Simulation summary

We ran PET-OMat-S (machine-learned potential) on La2RuAg (P21/m) and found that its volume of the unit cell (8 atoms) is 214.1 Å³ and its volume per atom is 26.77 Å³.
We ran r²SCAN+U+rVV10 on caesium manganese chloride (CsMnCl3) (P63/mmc) and found that its unit cell volume is 277.3 Å³ and its number of atoms in the cell is 10.
We ran HSE06+D3 on xenon (Xe) (Fm-3m) and found that its volume of the conventional unit cell (4 atoms) is 287.4 Å³ and its volume per atom is 71.85 Å³.
We ran DFT-r2SCAN on Y2TiN2 (Cmm2) and found that its cell volume is 2506 Å³ and its number of atoms in the cell is 160.